First-principles data

According to PBE, Ga$_2$InCa$_2$ (P4/mbm) has a density of 4.37 g/cm3, an E$_{hull}$ (compound itself excluded from the hull) of 72 meV/atom, a cohesive energy per atom of 2.71 eV per atom and an electronic DOS g(E$_F$) of 0.67 per eV per atom.
According to r2SCAN+rVV10, ThAsSe (P4/nmm) has a volume of 24 Å³ per atom.
According to r2SCAN, OsSc$_2$C$_2$ (Immm) has a formation enthalpy of -0.3 eV per atom.
According to r2SCAN+rVV10, brannerite-type zinc metavanadate has a density of 4.51 g/cm3, an E$_{hull}$ (compound itself excluded from the hull) of -16 meV/atom and a cohesive energy per atom of 5.55 eV per atom. As measured, ZnV2O6 (C2) has a density of 4350 kg/m³.
According to r2SCAN+rVV10, Cs2TeSeS (Cc) has a density of 4.52 g/cm3 and a cohesive energy per atom of 3.01 eV per atom.
According to PBEsol, GaInPAs (Pmm2) has a calculated smallest direct gap of 0.259 eV.
According to HSE06, BeCN$_2$ (I$\bar{4}$m2) has a calculated E$_g$^dir of 5.61 eV, a density of 2.15 g/cm3 and an E$_{hull}$ (compound itself excluded from the hull) of 90 meV/atom.
At the r2SCAN+D4 level, MoTe$_3$ (Imm2) (remark: the magnetic order is undecided) shows a largest local moment of 0.34 Bohr magnetons, a saturation magnetic polarisation J$_s$ of 0.00 T, a spin polarization ratio at the Fermi energy (absolute value) of 0.0 % and a FM stabilisation energy against the most favourable competing order of -3 meV per magnetic atom.
According to r2SCAN, HfThO$_4$ (C2/c) has a calculated band-gap energy of 5.2 eV.
According to PBE0, Si2GeSn (Pmm2) (remark: doubtful: the step to a band edge, which was taken from another method's bands, may not hold here) has a calculated smallest direct gap of 1.557 eV.
At the r2SCAN level, neptunium trioxide (C2/c) shows a largest local moment of 0.93 Bohr magnetons, a saturation magnetic polarisation J$_s$ of 0.00 T and a FM stabilisation energy against the most favourable competing order of -20.1 meV per magnetic atom.
At the PBEsol level, NbSiC$_2$ (P3m1) shows a basal-plane resistivity scaling figure of merit (ρ$_{0λ}$) of 12.17 10⁻¹⁶ Ω m², a ρ$_{0λ}$ along c of 7.816 10⁻¹⁶ Ω m², an isotropic Poisson ratio (VRH) of 0.309, a polycrystalline P-wave velocity of 7.990 km s⁻¹, a polycrystalline transverse sound velocity of 4.200 km s⁻¹ and a Debye characteristic temperature from elastic data of 608.1 K.
According to r2SCAN+D4, monoclinic gallium(III) sulfide (Cc) has a density of 3.65 g/cm3 and an E$_{hull}$ (compound itself excluded from the hull) of -37 meV/atom. Measurements on it find a density of 3.7 g/cm³ (monoclinic, 298 K).
At the PBE level, Zn$_2$SrSb$_2$ (P$\bar{3}$m1) (+4.5% (0001) biaxial strain, out-of-plane dimension fixed) shows an E(ε) − E(0) of 32.98 meV/atom and a direction-averaged in-plane stress σ$_{ip}$ (positive for tension) of 3.797 GPa.
At the LAK level, WMo$_3$ (Fm$\bar{3}$m) shows a volume of 16 Å³ per atom.
According to r2SCAN, Cd3Si13P12Cl10 (P31m) has a volume of 25 Å³ per atom.
At the HSEsol level, MgSr$_2$O$_2$I$_2$ (I4/mmm) shows a magnetization M of 0.0 μB/atom.
According to r2SCAN, PdRhMn$_2$ (Fm$\bar{3}$m) (remark: the magnetic order is undecided) has a largest local moment of 4.03 Bohr magnetons, a saturation magnetic polarisation J$_s$ of 1.86 T, a spin polarization ratio at the Fermi energy (absolute value) of 16 % and a FM stabilisation energy against the most favourable competing order of 0.0 meV per magnetic atom.
At the a fit to the RPA's screening (on r2SCAN's bands) level, laffittite (HgAgAsS$_3$) shows a screening wave vector of 1.28 Å⁻¹.
According to PBE, Li3CoH6 (P21/c) has a density of 1.99 g/cm3, an E$_{hull}$ (compound itself excluded from the hull) of 3 meV/atom and a cohesive energy per atom of 2.66 eV per atom.
According to a calculation of effective masses (r2SCAN on HSE06+D3's structure, without spin-orbit coupling), zinc phosphorus triselenide (R$\bar{3}$) has an average hole effective mass of 0.70 m₀, an electron density-of-states effective mass of 0.26 m₀, a lightest principal electron mass of 0.16 m₀, a maximum directional electron effective mass of 0.80 m₀, an energy separation to the next conduction band at the CBM of 0.82 eV and a hole DOS mass of 3.30 m₀.
According to HSE06@PBE, Cd2SSe (P3m1) has a calculated smallest direct gap of 1.507 eV.
According to PBE, the (010) Cu$_4$LaCaGe$_4$ surface (C2/m) (6.3 Å thick film) has a N(E) within ~0.2 eV of E$_F$ of 0.476 states/eV per atom.
At the r2SCAN level, ScAlB4 (Pbam) shows a density of 3.42 g/cm3, an E$_{hull}$ (compound itself excluded from the hull) of 0 meV/atom, a cohesive energy per atom of 5.93 eV per atom and an electronic DOS g(E$_F$) of 0.16 per eV per atom.